DFT results

Within r2SCAN meta-GGA, Y2AlGe6 in C2/m is found to have a conventional cell volume of 728.3 Å³ and a number of formula units Z of 4.

Within r2SCAN meta-GGA, Cs2FeH5 in C2/m is found to have a unit cell volume (32 atoms) of 565.8 Å³.

Within GGA-PBEsol, MoO3 in P6/mmm is found to have a volume of the conventional unit cell of 42.09 Å³ and a number of formula units Z of 1.

TiNb2Al2 in P4/mbm was studied in GGA-PBEsol, where its cell volume V (10 atoms) equals 167.1 Å³.

CuNbMo2Se6 in P2/m was studied in r²SCAN+rVV10, where its volume of the conventional unit cell (40 atoms) equals 789.6 Å³.

Within PET-OMat-S (machine-learned potential), Co5PtAl8 in P2/m is found to have a cell volume V (14 atoms) of 187.7 Å³ and a volume per atom of 13.41 Å³.

pyrite-type OsS2 was studied in r²SCAN0, where its cell volume V equals 175.6 Å³ and its number of formula units Z equals 4.

Within r2SCAN meta-GGA, AuPb in P63/mmc is found to have a volume of the unit cell (Z = 2) of 102.3 Å³.

C4H4O2 in P21 was studied in r²SCAN+D3(BJ), where its unit-cell volume (Z = 2) equals 195.2 Å³.

Within mBEEF, Rb3NiH6 in Fm-3m is found to have a unit cell volume (Z = 4) of 681.9 Å³.

Within GGA-PBE, LiAlO2 in P41212 is found to have a cell volume of 171.8 Å³ and a number of formula units Z of 4.

Within r2SCAN meta-GGA, TiMnSi2 in Pbam is found to have a volume of the conventional unit cell (48 atoms) of 632.2 Å³.

Ti3Mo3Cu7 in R3m was studied in GGA-PBEsol, where its volume of the conventional unit cell (hexagonal axes) equals 512.4 Å³, its number of formula units Z equals 3 and its volume per atom equals 13.14 Å³.

Mn5Pd4Pt in Pmmm was studied in r2SCAN meta-GGA, where its cell volume V (Z = 1) equals 146.9 Å³ and its volume per atom equals 14.69 Å³.

Within GGA-PBEsol, 6H-ZnS in P63mc is found to have a unit cell volume of 230.4 Å³ and a number of formula units Z of 6.

Within DFT-LDA, ScZrCo2In in Cmmm is found to have a unit cell volume (Z = 4) of 316.8 Å³.